Q: What does DFT (r2SCAN) give for Li4MnO3 (Imm2)?
A: The calculated density is 2.83 g/cm^3, the energy above the convex hull of competing phases is 39 meV per atom and the cohesive energy E_c is 4.19 eV atom⁻¹.

Task: estimate the r2SCAN+U result for cubic Mn2In2O7 (#227).
Answer: electron density-of-states effective mass 0.25 m_0, minimum interband spacing to the next-higher band over near-edge electron states 1.03 eV, effective electron mass m_n* in the direction of lowest mass 0.40 m_0, largest principal value of the conduction-band effective mass tensor 0.40 m_0, vertical energy gap from the conduction band edge to the next band up 1.10 eV and m*_DOS,h 14.25 m_0

Q: What does r2SCAN, from the Fermi surface give for AgO (P42/mmc)?
A: The average unscreened plasma frequency is 3.32 eV.

Task: estimate the DFT (PBEsol) result for cubic AlP.
Answer: modulus of rigidity (Hill average) 45.99 GPa, modulus of elasticity (Hill average) 117.3 GPa, elastic stiffness constant C11 128.3 GPa, elastic stiffness constant C12 66.17 GPa and elastic stiffness constant C44 59.79 GPa

Task: estimate the MACE-MPA-0+D3(BJ) (machine-learned potential) result for a two-dimensional (2D) nanosheet of MoSeTe (parallel bilayer, Te-on-Se stacking).
Answer: bilayer E_bind per unit area 0.333 J/m2

Q: What does DFT (PBEsol) give for tetragonal ScInN2 (#123) ((001) plane strained biaxially by -1%)?
A: The lowest zone-center optical phonon frequency (negative if imaginary) is 154.3 cm⁻¹.

Q: What does DFT (r2SCAN) give for cubic K2B12H12 (#202)?
A: The ΔH_f is -0.41 eV atom⁻¹.

Task: estimate the DFT (PBE) result for tetragonal CdZn2SSe2 (#119).
Answer: lowest zone-center optical phonon frequency (negative if imaginary) 48.61 cm⁻¹